Computed values

1. K2PtI4 (P4/mmm): TPSS hole mass (harmonic mean over directions) 2.056 m_e
2. SrCaMg2Hg4Al4 (C2/m): DFT-r2SCAN volume 23 Å³ per atom
3. Pu7AsBr12 (R-3): r2SCAN+U volume 36 Å³ per atom
4. Ta2WCu, (110) thin film, roughly 9 angstroms thick: DFT-PBEsol density of states within about 0.2 eV of the Fermi level 0.829 states/eV per atom